Simulation summary

| Compound | Space group | Functional | Result |
|---|---|---|---|
| Ca4SbBiO | I4mm, #107 | LDA | cell volume V (14 atoms) 343.0 Å³ |
| SbN | Pnma, #62 | r2SCAN+D4 | conventional cell volume 153.1 Å³; number of atoms in the cell 8 |
| Ta2Ti5 | I4/mmm, #139 | HSE | volume of the unit cell 244.7 Å³; number of formula units Z 2; volume per atom 17.48 Å³ |
| TlMgBO3 | P213, #198 | r²SCAN | unit cell volume 331.2 Å³; number of formula units Z 4; volume per atom 13.80 Å³ |